First-principles data

Calculations on In1 Ni2 Te3 (P-3m1) with r²SCAN+rVV10 yield a ratio of absorption cross-section to particle volume for a small sphere suspended in water at wavelengths of 400 to 700 nm of 18 μm²/μm³ and a ratio of absorption cross-section to particle volume for a small sphere suspended in water at wavelengths of 700 to 1350 nm of 4.8 μm²/μm³.

With r²SCAN+rVV10, we obtain for scandium(III) fluoride (P6/mmm) a D_calc of 2.39 g cm⁻³, a formation energy ΔEcp relative to the most competing phases of 20 meV/atom and an E_coh of 5.98 eV atom⁻¹. When ScF3 (Pm-3m) is measured, the cohesive energy is 5.86 eV per atom (heats of formation). When ScF3 (rhombohedral) is measured, the density is 2.5 g/cm³.

Calculations on ordered Mg0.2Hg0.8Te (I-4m2) with hybrid DFT (HSE06) yield a calculated Eg^dir of 0.49 eV and a calculated Eg (with SOC) of 0.20 eV.

Calculations on Ni2Si(100)/AlGaAs2(001) [zincblende (100)] with r²SCAN+rVV10 (remark: this method failed a lab check: work of separation) yield a work of interfacial separation of 2.04 J/m².

Calculations on Ga1 In2 O6 V1 (R3) (evaluated at temperature T = 600 K) with r²SCAN+U yield a κ_lat of 3.5 W/m-K, an isotopically pure lattice thermal conductivity of 3.5 W/m-K, a lattice thermal conductivity at a crystallite size of 100 nm of 2.9 W/m-K, a phononic thermal diffusivity of 1.0 mm²/s, a volumetric heat capacity at constant volume of 3.46 MJ/(m³ K) and a heat-capacity-weighted phonon–phonon linewidth in per cent of frequency of 5.4.

Calculations on ordered Cd0.5Zn0.5Te0.5Se0.5 (R3m) with DD-r²SCANH with spin-orbit coupling yield a calculated Eg of 1.69 eV.

Calculations on CsAgPSe3 (P21/c) with r²SCAN+rVV10 yield a per-atom electron population of the occupied Cs(5p) states of 6.0, a normalized first moment of the occupied Cs 5p projected density of states about the VBM of -8.01 eV, a per-atom electron population of the occupied Ag(4d) states of 9.8, a normalized first moment of the occupied Ag 4d projected density of states about the VBM of -3.46 eV, a per-atom electron population of the occupied P(3p) states of 3.0 and a per-atom electron population of the occupied Se(4p) states of 4.6.

Calculations on Na2NiSeS (Cmc21) with DFT (r2SCAN) yield a ΔE(VB1–VB2) of 0.00 eV.